Calculations on FePS (P2/m) with DFT (r2SCAN) yield a net magnetic moment of 0.00 μB per formula unit. With DFT (r2SCAN), we obtain for intermetallic RuCuZn2 (Fm-3m) a net magnetic moment of 0.00 μB per formula unit.